DFT results

We ran r2SCAN+U+rVV10 on monoclinic MoOBr2 in #12 and found that its conventional cell volume is 365.3 Å³ and its number of atoms in the cell is 16.
We ran PET-OMat-S (machine-learned potential) on hexagonal ZnS and found that its volume of the unit cell is 80.90 Å³ and its number of atoms in the cell is 4.